Computed values

TiSbS$_4$ in C2/m by r2SCAN+rVV10 -> average Ti Bader charge 1.86 e, average Sb Bader charge 1.55 e, average S Bader charge -0.85 e
Ba$_3$GaO in Pnma by r2SCAN+rVV10 -> average Ba Bader charge 1.11 e, average Ga Bader charge -1.86 e, average O Bader charge -1.49 e
C$_{15}$H$_{16}$INORu in P$\bar{1}$ by r2SCAN+rVV10 -> average N Bader charge -1.29 e, average H Bader charge 0.06 e, average Ru Bader charge 0.83 e, average C Bader charge 0.08 e, average O Bader charge -1.23 e, average I Bader charge -0.48 e
Rb$_3$Cl$_2$F in Immm by r2SCAN+rVV10 -> average Rb Bader charge 0.86 e, average Cl Bader charge -0.84 e, average F Bader charge -0.89 e
KS$_2$AtO$_8$ in C2/m by r²SCAN -> average K Bader charge 0.91 e, average S Bader charge 4.02 e, average At Bader charge 1.86 e, average O Bader charge -1.35 e
CuFeV2O7 in C2 by r2SCAN+U -> average Cu Bader charge 0.98 e, average Fe Bader charge 1.99 e, average V Bader charge 2.29 e, average O Bader charge -1.08 e
Ba2Ru3O9(OH) in P212121 by r²SCAN -> average Ba Bader charge 1.68 e, average Ru Bader charge 2.12 e, average O Bader charge -1.03 e, average H Bader charge 0.57 e
PtIn3 in Cmcm by r²SCAN -> average Pt Bader charge -1.32 e, average In Bader charge 0.44 e
Ag$_2$AuF$_6$ in P2$_1$/c by r²SCAN -> average Ag Bader charge 1.09 e, average Au Bader charge 1.51 e, average F Bader charge -0.61 e
La$_3$NiCu in C2/m by r²SCAN -> average La Bader charge 0.89 e, average Ni Bader charge -1.41 e, average Cu Bader charge -1.25 e
YSc$_2$MgO in P4/mmm by r²SCAN -> average Y Bader charge 0.91 e, average Sc Bader charge 0.38 e, average Mg Bader charge -0.05 e, average O Bader charge -1.62 e
Sr7CaMnFe7O24 in R3m by r2SCAN+U -> average Sr Bader charge 1.63 e, average Ca Bader charge 1.65 e, average Mn Bader charge 1.97 e, average Fe Bader charge 1.97 e, average O Bader charge -1.20 e
Mn2V3O8 in C2/m by r2SCAN+U -> average Mn Bader charge 1.60 e, average V Bader charge 2.18 e, average O Bader charge -1.22 e
ZrSnSe$_4$ in Cmc2$_1$ by r2SCAN+rVV10 -> average Zr Bader charge 1.89 e, average Sn Bader charge 0.82 e, average Se Bader charge -0.68 e
YMg$_2$Ga$_4$ in C2/c by r²SCAN -> average Y Bader charge 1.64 e, average Mg Bader charge 1.52 e, average Ga Bader charge -1.17 e
Yb$_2$IrIn$_8$ in P4/mmm by r²SCAN -> average Yb Bader charge 1.26 e, average Ir Bader charge -1.37 e, average In Bader charge -0.14 e
Cu2AgAu6 in C2/m by r²SCAN -> average Cu Bader charge 0.40 e, average Ag Bader charge 0.20 e, average Au Bader charge -0.17 e
Cu$_2$MnCl$_6$ in P2$_1$/c by r2SCAN+U -> average Cu Bader charge 1.03 e, average Mn Bader charge 1.46 e, average Cl Bader charge -0.58 e
ThIrIn$_5$ in P4/mmm by r²SCAN -> average Th Bader charge 1.44 e, average Ir Bader charge -1.37 e, average In Bader charge -0.01 e
Ti(HAsO4)2·H2O in P21/c by r2SCAN+rVV10 -> average Ti Bader charge 2.44 e, average H Bader charge 0.64 e, average As Bader charge 2.88 e, average O Bader charge -1.20 e
Ca3Co4Sn4 in I-43m by r²SCAN -> average Ca Bader charge 1.36 e, average Co Bader charge -0.40 e, average Sn Bader charge -0.62 e
Ca$_2$MgCu$_4$Ga$_3$ in P$\bar{4}$m2 by r²SCAN -> average Ca Bader charge 1.40 e, average Mg Bader charge 1.45 e, average Cu Bader charge -0.77 e, average Ga Bader charge -0.39 e
Sc$_2$ZrPt$_2$ in P4/mbm by r²SCAN -> average Sc Bader charge 1.62 e, average Zr Bader charge 0.98 e, average Pt Bader charge -2.11 e
La$_6$Bi$_2$TeSe$_3$ in C2/m by r2SCAN+rVV10 -> average La Bader charge 1.53 e, average Bi Bader charge -1.60 e, average Te Bader charge -1.41 e, average Se Bader charge -1.53 e
Eu$_2$GeB$_2$O$_8$ in Pbcn by r²SCAN -> average Eu Bader charge 2.17 e, average Ge Bader charge 2.47 e, average B Bader charge 2.42 e, average O Bader charge -1.46 e
Nd$_2$O$_2$S (neodymium oxysulfide) in P$\bar{3}$m1 by r²SCAN -> average Nd Bader charge 2.11 e, average O Bader charge -1.41 e, average S Bader charge -1.40 e
CsKBaCdBi$_2$ in Pmc2$_1$ by r2SCAN+rVV10 -> average Cs Bader charge 0.61 e, average K Bader charge 0.74 e, average Ba Bader charge 1.26 e, average Cd Bader charge 0.06 e, average Bi Bader charge -1.34 e
YMnCo4 in F-43m by r²SCAN -> average Y Bader charge 1.55 e, average Mn Bader charge 0.40 e, average Co Bader charge -0.49 e
Hf$_2$MoGa$_5$ in I4/mmm by r²SCAN -> average Hf Bader charge 1.31 e, average Mo Bader charge -0.21 e, average Ga Bader charge -0.48 e
Fe$_3$Ni$_4$Ir in C2/m by r²SCAN -> average Fe Bader charge 0.44 e, average Ni Bader charge -0.14 e, average Ir Bader charge -0.77 e
CsCaBiI6 in P312 by r2SCAN+rVV10 -> average Cs Bader charge 0.84 e, average Ca Bader charge 1.52 e, average Bi Bader charge 1.23 e, average I Bader charge -0.60 e
CaNi$_6$Al$_{12}$ in R$\bar{3}$m by r²SCAN -> average Ca Bader charge 1.39 e, average Ni Bader charge -3.04 e, average Al Bader charge 1.40 e